{"compound": "cubic FeRh(110)/orthorhombic Sc2Te3(001)", "method": "r2SCAN+rVV10", "minimum interfacial distance [Å]": 2.62, "interfacial dipole [eV]": 0.40}
{"compound": "monoclinic NbSb2(001)/orthorhombic InGaN2(010) [wurtzite (10-10)], lattice match 2", "method": "r2SCAN+rVV10", "minimum interfacial distance [Å]": 1.96, "interfacial dipole [eV]": -0.493}
{"compound": "Pm-3m HoTl(110) on P4mm BaTiO3(100)", "method": "r2SCAN+rVV10", "minimum interfacial distance [Å]": 2.30, "interfacial dipole [eV]": -0.31}
{"compound": "orthorhombic HfSi2(001)/cubic ScPdSb(110)", "method": "r2SCAN+rVV10", "minimum interfacial distance [Å]": 2.35, "interfacial dipole [eV]": 0.50}
{"compound": "fcc Ni(110)/X1-La2SiO5(100)", "method": "r2SCAN+rVV10", "minimum interfacial distance [Å]": 2.00, "interfacial dipole [eV]": 1.91}
{"compound": "hexagonal MgB2(10-11)/cubic Si(110)", "method": "r2SCAN+rVV10", "minimum interfacial distance [Å]": 2.03, "interfacial dipole [eV]": -1.22}
{"compound": "Cmcm TiSi2(010) on F-43m TiCoSb(110)", "method": "r2SCAN+rVV10", "minimum interfacial distance [Å]": 2.46, "interfacial dipole [eV]": 0.30}
{"compound": "F-43m NiMnSb(111) on P63/mmc BN(0001)", "method": "r2SCAN+rVV10", "minimum interfacial distance [Å]": 2.92, "interfacial dipole [eV]": 0.93}
{"compound": "Pnnm PtGe2(010) on Fm-3m MgO(100)", "method": "r2SCAN+rVV10", "minimum interfacial distance [Å]": 2.20, "interfacial dipole [eV]": 2.44}
{"compound": "cubic MgAu(110)/orthorhombic BaSi2O5(100), lattice match 2", "method": "r2SCAN+rVV10", "minimum interfacial distance [Å]": 2.04, "interfacial dipole [eV]": 3.01}
{"compound": "tetragonal NbP(103)/orthorhombic ThSe2(001)", "method": "r2SCAN+rVV10", "minimum interfacial distance [Å]": 2.66, "interfacial dipole [eV]": 0.318}
{"compound": "Cmcm ZrSi2(001) on I4/mcm BaTe2(100)", "method": "r2SCAN+rVV10", "minimum interfacial distance [Å]": 2.69, "interfacial dipole [eV]": -0.12}
{"compound": "cubic Mo3Ga(100)/hexagonal CdS(11-20)", "method": "r2SCAN+rVV10", "minimum interfacial distance [Å]": 2.38, "interfacial dipole [eV]": -1.08}
{"compound": "tetragonal Sn(101)/trigonal La2O3(01-11), lattice match 2", "method": "r2SCAN+rVV10", "minimum interfacial distance [Å]": 2.16, "interfacial dipole [eV]": 1.68}
{"compound": "sulvanite-type Cu3VSe4(110)/tetragonal InGaP2(112) [zincblende (110)]", "method": "r2SCAN+rVV10", "minimum interfacial distance [Å]": 2.19}
{"compound": "hexagonal WC(11-20)/trigonal GaAsO4(01-12)", "method": "r2SCAN+rVV10", "minimum interfacial distance [Å]": 2.09}
{"compound": "cubic Ir(111)/hexagonal Li3P(0001)", "method": "r2SCAN+rVV10", "minimum interfacial distance [Å]": 2.33, "interfacial dipole [eV]": 2.71}
{"compound": "cubic PtSn2(110)/cubic ZnS(110)", "method": "r2SCAN+rVV10", "minimum interfacial distance [Å]": 2.59, "interfacial dipole [eV]": -0.584}
{"compound": "hexagonal Co(0001)/SiO2(101) [I-42d]", "method": "r2SCAN+rVV10", "minimum interfacial distance [Å]": 1.99, "interfacial dipole [eV]": -0.151}
{"compound": "fcc Pd(110)/orthorhombic Sr2Ta2O7(010)", "method": "r2SCAN+rVV10", "minimum interfacial distance [Å]": 2.20, "interfacial dipole [eV]": 0.819}
{"compound": "body-centered tetragonal In(001)/rhombohedral Ga3PO7(11-20)", "method": "r2SCAN+rVV10", "minimum interfacial distance [Å]": 2.15}
{"compound": "P21/c MoO2(010) on P4mm PbTiO3(100)", "method": "r2SCAN+rVV10", "minimum interfacial distance [Å]": 1.83, "interfacial dipole [eV]": 0.70}
{"compound": "cubic Cu3NbS4(100)/tetragonal Cu2HgGeS4(001)", "method": "r2SCAN+rVV10", "minimum interfacial distance [Å]": 2.25}
{"compound": "D022 NbGa3(001)/cubic SrS(100)", "method": "r2SCAN+rVV10", "minimum interfacial distance [Å]": 3.02, "interfacial dipole [eV]": 1.53}